DFT results

Calculations on trigonal GaIn$_{3}$Cu$_{4}$O$_{8}$ in P$\bar{3}$m1 with PET-MAD-S 1.6 (machine-learned potential) yield a unit cell volume of 207.2 Å³, a number of formula units Z of 1 and a volume per atom of 12.95 Å³.
Calculations on CaYNi2In4 in Amm2 with r2SCAN yield a unit cell volume of 334.6 Å³ and a number of atoms in the cell of 16.
Calculations on rhombohedral ZnCu in R$\bar{3}$m with PBEsol yield a unit cell volume (hexagonal axes, 6 atoms) of 74.15 Å³.
Calculations on trigonal NiIr$_{2}$Mo$_{3}$Si$_{3}$ in P3m1 with PET-OMat-S (machine-learned potential) yield a unit cell volume (Z = 1) of 145.3 Å³ and a volume per atom of 16.14 Å³.
Calculations on BaSrMgTeO6 in F-43m with r2SCAN yield a unit cell volume (Z = 4) of 516.8 Å³.
Calculations on HfTaSi4 in P2/c with PBEsol yield a unit cell volume of 179.8 Å³ and a number of atoms in the cell of 12.
With r2SCAN, we obtain for hexagonal Al$_{2}$Y in P6/mmm a unit cell volume (Z = 1) of 63.19 Å³.
Calculations on monoclinic GaZnLa in C2/m with r2SCAN yield a unit cell volume of 270.3 Å³ and a number of atoms in the cell of 12.
Calculations on Mg4RhAu2Ag in R-3m with PET-OMat-S (machine-learned potential) yield a unit cell volume (hexagonal axes) of 414.0 Å³, a number of atoms in the cell of 24 and a volume per atom of 17.25 Å³.
Calculations on A15 AuTi$_{3}$ with PBE+D3 yield a unit cell volume of 127.4 Å³, a number of formula units Z of 2 and a volume per atom of 15.92 Å³.
Calculations on monoclinic Sn$_{3}$Si$_{4}$Ge in Cm with PET-MAD-S 1.6 (machine-learned potential) yield a unit cell volume of 411.4 Å³, a number of formula units Z of 2 and a volume per atom of 25.71 Å³.
With PBE, we obtain for orthorhombic BiMnKTe in Cmmm a unit cell volume of 1051 Å³, a number of atoms in the cell of 32 and a volume per atom of 32.85 Å³.